DFT results

Task: estimate the r2SCAN with spin–orbit coupling result for PdP2 in Pa-3.
Answer: hole-band spin splitting 0.00 meV, valence-band spin-splitting strength α_v 0.00 eV Å, CB spin splitting 0.00 meV and conduction-band spin-splitting constant α 0.00 eV Å

Task: estimate the r2SCAN with spin–orbit coupling result for antiperovskite Li3OBr in Pm-3m.
Answer: hole-band spin splitting 0.00 meV, valence-band spin-splitting strength α_v 0.00 eV Å, CB spin splitting 0.00 meV and conduction-band spin-splitting constant α 0.00 eV Å

Q: What does r2SCAN with spin–orbit coupling give for Sr2BiInS5 in Cmc21?
A: The hole-band spin splitting is 4 meV, the CB spin splitting is 61 meV and the conduction-band spin-splitting constant α is 0.43 eV Å.

Q: What does r2SCAN with spin–orbit coupling give for MgTa2(P2O7)3 in P21/c?
A: The hole-band spin splitting is 0.00 meV, the valence-band spin-splitting strength α_v is 0.00 eV Å, the CB spin splitting is 0.00 meV and the conduction-band spin-splitting constant α is 0.00 eV Å.

Task: estimate the r2SCAN with spin–orbit coupling result for orthorhombic AgCs4I3 in Cmmm, orthorhombic.
Answer: hole-band spin splitting 0.00 meV, valence-band spin-splitting strength α_v 0.00 eV Å, CB spin splitting 0.00 meV and conduction-band spin-splitting constant α 0.00 eV Å

Q: What does r2SCAN with spin–orbit coupling give for rhombohedral F6Na2PbSn in R3, rhombohedral?
A: The hole-band spin splitting is 1 meV, the CB spin splitting is 60 meV and the conduction-band spin-splitting constant α is 0.45 eV Å.

Task: estimate the r2SCAN with spin–orbit coupling result for orthorhombic HgTe2Zn in Pmn21, orthorhombic.
Answer: hole-band spin splitting 0.00 meV, valence-band spin-splitting strength α_v 0.52 eV Å, CB spin splitting 0.00 meV and conduction-band spin-splitting constant α 0.52 eV Å

Q: What does r2SCAN with spin–orbit coupling give for trigonal NaRbSb2Zn2 in P-3m1, trigonal?
A: The hole-band spin splitting is 0.00 meV, the valence-band spin-splitting strength α_v is 0.00 eV Å, the CB spin splitting is 0.00 meV and the conduction-band spin-splitting constant α is 0.00 eV Å.